{"compound": "H in Rh with 1000 ppm Ir at 150 °C", "method": "PBE with harmonic solubility and trapping", "log10 of the apparent solubility (Sieverts' constant) in mol/m³/Pa^0.5": -2.98}